Calculated properties

r2SCAN meta-GGA run on orthorhombic BaSr₂RhO₅ [Immm] finished: total spin moment per formula unit = 0.00 μB
r2SCAN meta-GGA run on monoclinic SrCaPt [P2₁/c] finished: total spin moment per formula unit = 0.00 μB